Q: What does r2SCAN+U give for tetragonal NiCoCrO₄ (space group P4₁)?
A: The average volume per atom is 9.8 Å³/atom.

Task: estimate the DFT-r2SCAN result for Hf3MoCo2Ge3 (space group Amm2).
Answer: average volume per atom 15.6 Å³/atom

Q: What does DFT-r2SCAN give for Li2YLuSeS3 (space group Pm)?
A: The average volume per atom is 20.6 Å³/atom.

Q: What does PET-OMat-S (machine-learned potential) give for B8 AlP (under an applied pressure of 2 GPa)?
A: The average volume per atom is 15.9 Å³/atom.